1. In2HfS3 [P2_1/m, monoclinic]: r²SCAN total spin moment per formula unit 0.00 μB
2. Mg3HgTe4 [P-43m]: r2SCAN+rVV10 total spin moment per formula unit 0.00 μB
3. NbFe4 [I4/mmm]: rVV10 (remark: another spin order may be lower) total spin moment per formula unit 7.98 μB
4. Rb2MnV4O13 [I4mm, tetragonal]: r²SCAN (remark: another spin order may be lower) total spin moment per formula unit 3.0 μB
5. Mn3Ir [P4/mmm, tetragonal]: r²SCAN total spin moment per formula unit 3.70 μB
6. KScTe2 [R-3m]: r²SCAN total spin moment per formula unit 0.00 μB
7. W4Mo3Sb4S14 [P-3, trigonal]: r²SCAN total spin moment per formula unit 0.00 μB
8. CoNiCuIn [Pmmm, orthorhombic]: r²SCAN (remark: another spin order may be lower) total spin moment per formula unit 1.56 μB
9. Sc3MnSi6 [Cmcm, orthorhombic]: GGA-PBE total spin moment per formula unit 0.00 μB
10. VWSe2Te2 [P-6m2, hexagonal]: rev-vdW-DF2 (remark: another spin order may be lower) total spin moment per formula unit 0.93 μB
11. Hf5Os3 [P63/mcm]: GGA-PBE total spin moment per formula unit 0.00 μB
12. Ta2Mn3Al [P4/mmm, tetragonal]: r²SCAN (remark: another spin order may be lower) total spin moment per formula unit 5.55 μB